DFT results

[r²SCAN] BaMoF₆ (P1̄, No. 2) (remark: the magnetic order is undecided): total spin moment = 2.0 μB per formula unit
[GGA-PBE] RbV₂O₅ (Pmmn, No. 59) (remark: doubtful: a reported test of magnetic order or of stability may not show what is said of it; another spin order may be lower): total spin moment = 1.00 μB per formula unit
[r²SCAN] α-Gd₂Mo₃O₁₂: total spin moment = 14.00 μB per formula unit
[r²SCAN+rVV10] B2 ScIr (Pm-3m): total spin moment = 0.00 μB per formula unit
[r²SCAN] PdNiF2 (R-3m) (remark: other calculations of this phase find no net moment): total spin moment = 1.84 μB per formula unit
[r²SCAN+D4] LaAsTe (Pnma, No. 62): total spin moment = 0.00 μB per formula unit
[r²SCAN] AlP (P4₂/mnm, No. 136): total spin moment = 0.00 μB per formula unit
[r²SCAN+U+rVV10] RbHg2MnBr8 (P-1): total spin moment = 4.00 μB per formula unit
[GGA-PBEsol] Ba₂CeMoO₆ (P4/mmm, No. 123) (remark: another spin order may be lower): total spin moment = 1.33 μB per formula unit
[vdW-DF-cx] CsGdCdSe3 (Cmcm) (remark: in its own antiferromagnetic order): total spin moment = 0.00 μB per formula unit
[r²SCAN+rVV10] Na₄Pu₃HfTe₈ (R3̄m, No. 166): total spin moment = 16.0 μB per formula unit
[GGA-PBE] RbCuMnS₂ (I4̄m2, No. 119) (remark: other calculations of this phase find no net moment): total spin moment = 5.0 μB per formula unit
[r²SCAN] Pd2PtGe (Pnma): total spin moment = 0.00 μB per formula unit
[r²SCAN+rVV10] BiGaSe2 (R-3m): total spin moment = 0.00 μB per formula unit
[r²SCAN] Ti₃NbGa (P2₁/m, No. 11): total spin moment = 1.68 μB per formula unit
[r²SCAN] RuPtBi₆ (Pmn2₁, No. 31): total spin moment = 0.00 μB per formula unit
[r²SCAN+U] MnPO₄ (C2/c, No. 15): total spin moment = 4.00 μB per formula unit
[GGA-PBE] CsKPd (Pnma, No. 62): total spin moment = 0.00 μB per formula unit
[r²SCAN+rVV10] MgCd₂TeSe₂ (Cmc2₁, No. 36): total spin moment = 0.00 μB per formula unit
[HSE03] ScCo2 (P63/mmc): total spin moment = 2.82 μB per formula unit
[r²SCAN] GeB₅As₄ (I4̄, No. 82): total spin moment = 0.00 μB per formula unit
[r²SCAN] Pd₅Bi (Cmme, No. 67): total spin moment = 0.00 μB per formula unit
[GGA-PBE] Pd3Ni3Mn2N2 (P4mm) (remark: another spin order may be lower): total spin moment = 10.10 μB per formula unit
[r²SCAN] Ni₂VS₄ (C2/m, No. 12): total spin moment = 0.00 μB per formula unit